crystal, space group, theory, remark, result
Ti10ON10, P4/mmm, r²SCAN, -, unit cell volume (21 atoms) 222.4 Å³
Y3CuSn2, Pnma, r2SCAN+rVV10, -, unit cell volume 615.8 Å³; number of atoms in the cell 24
Hf-W-Re compound Hf₂W₃Re, #166, r²SCAN, -, unit-cell volume (hexagonal axes) 322.4 Å³; number of formula units Z 3
MgB, P63/mmc, GGA-PBEsol, -, unit cell volume 52.49 Å³; number of formula units Z 2
Mo-Ir compound MoIr₅, #65, r²SCAN, -, unit cell volume 172.4 Å³; number of formula units Z 2
potassium nickel rhodium chloride KNiRhCl₆, #149, GGA-PBEsol, -, unit cell volume 223.8 Å³; number of atoms in the cell 9; volume per atom 24.86 Å³
barium magnesium chromium fluoride BaMgCrF₇, #14, r2SCAN+U, -, unit cell volume (40 atoms) 516.0 Å³
Al₃B₃N₈Y₂, #6, PET-OMat-S+D3(BJ) (machine-learned potential), -, unit cell volume (16 atoms) 162.9 Å³
1T-HfSe2, P-3m1, rVV10, -, unit-cell volume 77.35 Å³; number of formula units Z 1
zinc aluminum hafnium nitride ZnAl₂HfN₄, #6, MACE-MPA-0+D3(BJ) (machine-learned potential), -, unit cell volume (Z = 1) 95.10 Å³
FI₂KSn, #11, r2SCAN+D3(BJ), -, cell volume 317.8 Å³; number of atoms in the cell 10
cerium ruthenium sulfide CeRuS₃, #62, r²SCAN, -, conventional cell volume 371.2 Å³; number of atoms in the cell 20
TiAgF6, P-1, HSE, -, cell volume V (Z = 1) 125.8 Å³
AsMg₂Sb₃, #5, GGA-PBEsol, -, unit cell volume 339.8 Å³; number of formula units Z 2
indium aluminum arsenide InAl₅As₆, #25, GGA-PBEsol, -, unit cell volume (12 atoms) 283.5 Å³
cadmium copper gallium oxide Cd₄CuGaO₆, #10, GGA-PBEsol, -, unit-cell volume (Z = 1) 145.2 Å³
As₄Cu₂GeSn, #82, HSE, -, unit cell volume 363.1 Å³; number of atoms in the cell 16
Bi₂Ga₄O₁₀, #14, HSE06+D3, -, unit cell volume 396.2 Å³; number of atoms in the cell 32; volume per atom 12.38 Å³
cesium rubidium sodium fluoride CsRbNaF₃, #11, r²SCAN, -, unit cell volume 242.8 Å³; number of formula units Z 2
Ge₂O₆Ti, #162, TM, -, volume of the unit cell 87.48 Å³; number of atoms in the cell 9; volume per atom 9.720 Å³
Li-Al compound Li₂Al, #63, r2SCAN+rVV10, -, cell volume (Z = 4) 197.6 Å³
ThFe4P12, Im-3, GGA-PBEsol, -, cell volume V 460.7 Å³; number of formula units Z 2
Ca2MgTe2S, Immm, SevenNet-0 (machine-learned potential), -, cell volume V (Z = 2) 338.3 Å³
Fe-Mn-Pd-Ni compound FeMn₂Pd₂Ni₃, #10, MACE-MPA-0 (machine-learned potential), not the ground state, volume of the conventional unit cell 105.1 Å³; number of formula units Z 1; volume per atom 13.14 Å³
sodium indium gallium selenide Na₂InGaSe₄, #82, SCAN, -, unit cell volume 450.5 Å³; number of atoms in the cell 16
molybdenum tungsten nitride Mo₂WN₃, #36, r²SCAN, -, conventional cell volume 239.8 Å³; number of atoms in the cell 24
La-Cu-Au compound La₂Cu₂Au₃, #12, SG4, -, volume of the conventional unit cell (Z = 2) 281.0 Å³; volume per atom 20.07 Å³
cesium tin arsenide CsSnAs, #62, r2SCAN+rVV10, -, cell volume 429.1 Å³; number of formula units Z 4; volume per atom 35.76 Å³
In-Au-Sn compound InAuSn, #139, GGA-PBEsol, -, volume of the unit cell (12 atoms) 271.5 Å³; volume per atom 22.63 Å³
As₃BiCa₂Sr₂Zn₂, #8, PET-OMat-S (machine-learned potential), -, volume of the unit cell 543.3 Å³; number of formula units Z 2; volume per atom 27.16 Å³
Hf-Ru-Ni compound HfRuNi₄, #216, PET-OMat-S (machine-learned potential), -, volume of the conventional unit cell 304.0 Å³; number of atoms in the cell 24; volume per atom 12.67 Å³
half-Heusler magnesium silver antimonide, -, GGA-PBEsol, -, volume of the conventional unit cell 271.3 Å³; number of formula units Z 4